We ran HSE06 with spin–orbit coupling on rhombohedral BiInS2 [No. 166] and found that its thermopower S (undoped, T = 300 K) is -1 μV/K, its thermopower S (undoped, T = 600 K) is -3 μV/K and its thermopower S (undoped, T = 900 K) is -5 μV/K.
We ran r2SCAN, against HSE06's band edges on Be-site Ag in zinc-blende beryllium telluride and found that its acceptor ionization energy ΔE_A from the valence band edge is 0.37 eV and its ionisation energy of the defect's deepest level with respect to the closer band edge is 0.37 eV.
When Tl3PaNp2S6 [C2/m] is calculated with r2SCAN+rVV10, the Fermi-level density of states g(E_F) in the presence of SOC is 0.48 per eV per atom.
When orthorhombic CoFeS2 [No. 39] is calculated with r2SCAN+rVV10, the distance to the convex hull is 65 meV per atom, the cohesive energy is 4.48 eV per atom and the density ρ is 4.20 g/cc.
We ran r²SCAN on Hf4C2O [C2/m] and found that its elastic modulus c11 is 330 GPa, its elastic modulus c12 is 112 GPa, its elastic modulus c13 is 125 GPa, its elastic modulus c22 is 417 GPa, its elastic modulus c23 is 73.6 GPa and its elastic modulus c33 is 374 GPa.
When rhombohedral Zr3B4S [No. 166] is calculated with r²SCAN, the total magnetic moment per atom is 0.00 μ_B/atom.
When W0.61Al0.26Ti0.13 glass is calculated with r²SCAN (remark: a learned potential made the glass), the density ρ is 12.965 g/cc, the average coordination number is 12.628, the avg. bond length is 2.848 Å and the energy of formation is 0.162 eV per atom.
We ran r²SCAN on orthorhombic LuVPO [No. 51] (+1% (100) biaxial strain) and found that its maximum spin magnetic moment on a single atom is 2.052 Bohr magnetons, its energy difference ΔE with respect to the unstrained lattice is 2.623 meV per atom and its mean biaxial stress (tension positive) is 2.438 GPa.
We ran HSE06 with spin–orbit coupling on orthorhombic BaPdAs2 [No. 63] and found that its intrinsic S_cc(300 K) is -7 μV/K, its intrinsic S_cc(600 K) is -13 μV/K and its intrinsic S_cc(900 K) is -20 μV/K.
We ran r²SCAN on orthorhombic TbNiIn2 [No. 63] and found that its wavelength of the dip in reflectivity is 460 nm and its reflectance at the dip minimum is 46 %.
When Cd5TeSe4 [P3m1] is calculated with r2SCAN+rVV10, the distance to the convex hull is 12 meV per atom, the cohesive energy is 2.67 eV per atom, the density ρ is 5.64 g/cc and the ΔE_f with SOC is -0.669 eV per atom.
When trigonal LaPbSbO6 [No. 149] is calculated with DD-RSH-CAM, the theoretical band gap is 5.03 eV.
We ran PBEsol on a film, in (100) orientation, of Sr2ZnPAs (roughly 14 angstroms thick, using the ordered phase's crystallographic axes, outermost phosphorus atoms replaced by antimony) and found that its density of electronic states g(E) within roughly 0.2 eV on either side of the Fermi level is 0.279 states/eV per atom.
When MoTaAlC [P-6m2] is calculated with PBEsol, the density of electronic states g(E) within roughly 0.2 eV on either side of the Fermi level is 0.420 states/eV per atom, the modulus of rigidity (Hill average) is 130.7 GPa, the Hill-averaged Young's modulus is 322.5 GPa, the elastic stiffness c11 is 361.1 GPa, the elastic stiffness c12 is 86.96 GPa and the elastic stiffness c13 is 147.8 GPa.
When tetragonal potassium tetrafluoridobromate(III) (KBrF4) [No. 140] is calculated with SCAN0, the theoretical largest spacing between adjacent energy levels near the Fermi level is 6.279 eV and the theoretical energy separation between the highest filled and lowest empty states is 6.279 eV.
We ran r2SCAN+rVV10 on monoclinic Bi4I [No. 12] and found that its d_NN(Bi–Bi) is 3.02 Å and its NN Bi–I separation is 3.09 Å.